{"compound": "monoclinic GaAl₂Sb₃", "space_group": "Cc", "system": "carbon dopant on an antimony site (C_{Sb}), 4a position with (x, y, z) = (0.12, 0.25, 0.88)", "method": "r2SCAN+rVV10 with HSE06 band edges", "transition level ε(0/-1) measured from the VBM [eV]": 0.03, "transition level ε(0/-1) measured down from the CBM [eV]": 1.56}
{"compound": "monoclinic ZrO₂", "space_group": "P2₁/c", "system": "fluorine–hydrogen defect pair (F_{O}–Hᵢ)", "method": "HSE06", "transition level ε(+2/0) measured from the VBM [eV]": 3.77, "transition level ε(+2/0) measured down from the CBM [eV]": 1.44}
{"compound": "MgCd4Se5", "space_group": "I-4", "system": "Nd on Cd's site", "method": "HSE06", "remark": "4f levels left out", "transition level ε(+1/0) measured from the VBM [eV]": 1.92, "transition level ε(+1/0) measured down from the CBM [eV]": 0.02}
{"compound": "zircon-type HfSiO₄", "system": "titanium dopant on a silicon site (Ti_{Si})", "method": "r2SCAN with HSE06 band edges", "remark": "further charges may be stable", "transition level ε(0/-1) measured from the VBM [eV]": 5.71, "transition level ε(0/-1) measured down from the CBM [eV]": 1.53, "transition level ε(-1/-2) measured from the VBM [eV]": 6.82, "transition level ε(-1/-2) measured down from the CBM [eV]": 0.42}
{"compound": "Cu2CdSnTeSe3", "space_group": "Cm", "system": "Sb on Sn's site", "method": "r2SCAN+rVV10 with HSE06 band edges", "transition level ε(+1/0) measured from the VBM [eV]": 0.43, "transition level ε(+1/0) measured down from the CBM [eV]": 0.16}
{"compound": "monoclinic BaAlNbO₅", "space_group": "C2/c", "system": "niobium on the aluminum site (Nb_{Al})", "method": "HSE06", "remark": "further charges may be stable", "transition level ε(+2/+1) measured from the VBM [eV]": 3.84, "transition level ε(+2/+1) measured down from the CBM [eV]": 0.64}
{"compound": "rock-salt LaP", "system": "oxygen dopant on a phosphorus site (O_{P})", "method": "r2SCAN+rVV10 with HSE06 band edges", "transition level ε(+1/0) measured from the VBM [eV]": 0.12, "transition level ε(+1/0) measured down from the CBM [eV]": 0.00}
{"compound": "β-Ga₂O₃", "system": "lithium–tin defect pair (Li_{Ga}–Sn_{Ga})", "method": "HSE06", "transition level ε(+2/+1) measured from the VBM [eV]": 0.79, "transition level ε(+2/+1) measured down from the CBM [eV]": 3.40, "transition level ε(+1/0) measured from the VBM [eV]": 1.00, "transition level ε(+1/0) measured down from the CBM [eV]": 3.18, "transition level ε(0/-1) measured from the VBM [eV]": 1.18, "transition level ε(0/-1) measured down from the CBM [eV]": 3.00}
{"compound": "monoclinic CuNbO₃", "space_group": "P2₁/c", "system": "copper self-interstitial (Cuᵢ)", "method": "r2SCAN with HSE06 band edges", "transition level ε(+2/+1) measured from the VBM [eV]": 0.86, "transition level ε(+2/+1) measured down from the CBM [eV]": 0.96, "transition level ε(+1/0) measured down from the CBM [eV]": 0.01}
{"compound": "tetragonal MgInAlTe₄", "space_group": "I4̄", "system": "tin dopant on an indium site (Sn_{In})", "method": "r2SCAN+rVV10 with HSE06 band edges", "transition level ε(+1/0) measured from the VBM [eV]": 1.23, "transition level ε(+1/0) measured down from the CBM [eV]": 0.95, "transition level ε(0/-1) measured from the VBM [eV]": 1.50, "transition level ε(0/-1) measured down from the CBM [eV]": 0.68}
{"compound": "a-Sc₂O₃", "system": "carbon dopant on an oxygen site (C_{O}), mean of the individual site values", "method": "HSE06", "remark": "this method failed its lab check; a learned potential made the glass; often metastable", "transition level ε(0/-1) measured from the VBM [eV]": 3.52, "transition level ε(0/-1) measured down from the CBM [eV]": 1.97}
{"compound": "trigonal AgScSe₂", "space_group": "P3̄m1", "system": "zirconium dopant on a scandium site (Zr_{Sc})", "method": "r2SCAN with HSE06 band edges", "transition level ε(+1/0) measured from the VBM [eV]": 1.28, "transition level ε(+1/0) measured down from the CBM [eV]": 0.24}